First-principles data

Ba2 Bi2 O2 Te3 (C2/m); HSE06 with spin-orbit coupling; calculated Eg 1.01 eV
La2MgSb4 (P-4m2); r2SCAN+rVV10; g(EF) 0.22 per eV per atom
Cd1 Hg1 Se1 Te1 (R3m), +2% biaxial strain in the (0001) plane; Stillinger-Weber (force field); elastic strain energy 6.348 meV atom⁻¹; average in-plane stress (tensile positive) 1.622 GPa
a-(SiO₂)₀.₈₅₁(ZrO₂)₀.₁₂₃(La₂O₃)₀.₀₂₆; r2SCAN+rVV10 (remark: a learned potential made the glass); ρ 2.766 g/cm³; elastic modulus (E) 63.646 GPa; average cation coordination number 4.230; bond length averaged over all bonds 1.742 Å; energy of formation ΔEf -3.070 eV per atom
manganese vanadium oxide (Mn₂VO₅) (C2/c); r2SCAN, quasi-harmonic to first order; r2SCAN-calculated average linear thermal expansivity at T = 300 K 6.4 ppm/K; mean linear CTE (300–1000 K, r2SCAN) 7.8 ppm/K; r2SCAN Grüneisen parameter γ at 300 K 0.82; thermal pressure coefficient αK_T at 300 K calculated with r²SCAN 2.14 MPa/K
ThCr2Si2-type BaRu₂As₂, isolated Y impurity; r2SCAN (remark: it replaces Ba); ΔH_soln (at solute saturation) 1.43 eV; relaxation volume ΔV_rel -3.5 Å³ per solute atom
Nb1 S1 Se3 Ti1 (P3m1); GFN1-xTB (tight binding) (remark: doubtful: it relaxed to a cell whose proportions differ from the given one's by over 8%); lowest q = 0 optical phonon frequency ν_opt (minus sign if imaginary) -38.27 cm-1
ordered Ga₀.₈Al₀.₂Sb (R3m); HSE06 with spin–orbit coupling; intrinsic conductivity per unit relaxation time (σ/τ) at T = 600 K 0.0017 ×10¹⁸ per Ω m s; intrinsic conductivity per unit relaxation time (σ/τ) at T = 900 K 0.043 ×10¹⁸ per Ω m s
Ge1 Ni2 P1 (Pbcm); r2SCAN; C_abs/V of a small sphere in water (400–700 nm) 21 μm²/μm³; C_abs/V of a small sphere in water (700–1350 nm) 5.8 μm²/μm³
6H-perovskite Ba₃MgSb₂O₉, Vac_Ba, site 4f at 1/3 2/3 0.09, in the growth that favours it most; r2SCAN with HSE06 band edges; charge-state +2 formation energy (EF at the VB maximum) 4.48 eV; charge-state -1 formation energy (EF at the VB maximum) 5.09 eV; charge-state -2 formation energy (EF at the VB maximum) 6.23 eV
Rb2LiIrH6 (P-3m1), (11-20) surface, 11.8 Å film; revTPSS; calculated Eg 2.52 eV
Sc4SeS4 (P-1); r2SCAN; formation energy -2.17 eV per atom
Br5 C1 Y3 (P1̄); r2SCAN+rVV10 shifted to the HSE06 gap; static refractive index n(0) 2.50; electronic part of the relative permittivity (εel) 6.27; real part of the complex refractive index at 589 nm 2.74; birefringence Δn at long wavelengths 0.135; birefringence at a wavelength of 589 nm 1.666; direct absorption edge (α = 1 μm⁻¹) 1.08 eV
Ti (P6/mmm); rMS-RPBEl; calculated Eg 0.00 eV [experiment: Ti (hexagonal): band gap 0 eV (a metal, no gap)]
Li₂AuIn intermetallic (F4̄3m); r2SCAN; CIELAB lightness L* 94; a* -5; yellowness (b*) 16; C* (CIELAB color) 17
L12 TiPd₃ (Pm3̄m), +2% biaxial strain in the (001) plane; r2SCAN-L; electronic density of states near the Fermi level (within about 0.2 eV) 0.644 states/eV per atom; average band velocity magnitude at EF 1.980 10⁵ m/s; elastic strain energy 8.359 meV atom⁻¹; average in-plane stress (tensile positive) 4.319 GPa